Calculated properties

At the r²SCAN level, monoclinic Sn3GeSe8 in #5 shows a cell volume V of 756.5 Å³ and a number of formula units Z of 2.
According to r²SCAN, rhombohedral NaBiB2O6 in #148 has a cell volume V (hexagonal axes, 30 atoms) of 342.6 Å³.
According to GGA-PBEsol, hexagonal Mg3Co2Nb3 in #189 has a cell volume V (8 atoms) of 129.6 Å³ and a volume per atom of 16.20 Å³.
According to SCAN, wurtzite BN has a cell volume V (Z = 2) of 23.46 Å³.
According to HSEsol, triclinic AlGa8Be6Si6B3N24 in #1 has a cell volume V (48 atoms) of 422.9 Å³ and a volume per atom of 8.810 Å³.
According to MACE-MPA-0 (machine-learned potential), Ni2Ga in P63/mmc has a cell volume V of 71.32 Å³ and a number of atoms in the cell of 6.
According to r²SCAN, tetragonal Pd6InTe in #123 has a cell volume V of 130.4 Å³, a number of atoms in the cell of 8 and a volume per atom of 16.30 Å³.
At the rSCAN level, 3C-SiC in F-43m shows a cell volume V of 82.77 Å³, a number of atoms in the cell of 8 and a volume per atom of 10.35 Å³.
At the GGA-PBEsol level, tetragonal MnLa2Ba2O6 in #139 shows a cell volume V (Z = 2) of 361.4 Å³.
At the r²SCAN level, rhombohedral B2AsBi in #160 shows a cell volume V (hexagonal axes) of 410.1 Å³ and a number of formula units Z of 6.
At the HSE level, monoclinic CuAs2 in #14 shows a cell volume V of 235.9 Å³ and a number of formula units Z of 4.
At the GGA-PBE level, trigonal ordered Mg0.5Cd0.5Se in #156 shows a cell volume V of 113.4 Å³ and a number of atoms in the cell of 4.
According to r2SCAN+rVV10, orthorhombic SnZn2Cs4GeTe8 in #22 has a cell volume V of 2542 Å³ and a number of formula units Z of 4.
According to r²SCAN, orthorhombic VCa5N5 in #57 has a cell volume V of 671.4 Å³ and a number of atoms in the cell of 44.
According to r²SCAN, orthorhombic In2ZnPt in #63 has a cell volume V of 317.9 Å³, a number of atoms in the cell of 16 and a volume per atom of 19.87 Å³.
At the GGA-PBEsol level, orthorhombic Cr4LuLa3C2Si4 in #38 shows a cell volume V (Z = 2) of 477.8 Å³.